Simulation summary

DFT-PBEsol gives CoPd7 (I4/mmm, No. 139) an electron–phonon transport coupling constant λtr for minority-spin carriers of 0.47.